Formula, Symmetry, Functional, Result
Mn₂MoGa, No. 123, r2SCAN, electric field gradient Vzz at Mn -1.66 ×10²¹ V/m²; η of the EFG at Mn 0.00; size of the Mn NMR quadrupolar coupling CQ 13.2 MHz; highest zero-field quadrupole resonance frequency of the Mn nuclei 3.96 MHz; electric field gradient Vzz at Mo 5.70 ×10²¹ V/m²; η of the EFG at Mo 0.00
Tl₂CdSnBr₆, No. 146, r2SCAN+rVV10, electric field gradient Vzz at Cd 1.03 ×10²¹ V/m²; η of the EFG at Cd 0.00; electric field gradient Vzz at Sn 1.40 ×10²¹ V/m²; η of the EFG at Sn 0.00